DFT results

- Cmcm TaB(010) on P4/mbm KAlF4(001): r²SCAN+rVV10 (remark: this method failed a lab check: work of separation) work of separation 0.19 J/m²
- bilayer Nb2CSe2: r²SCAN+rVV10 (remark: this method failed a lab check: work of separation) work of separation 0.379 J/m²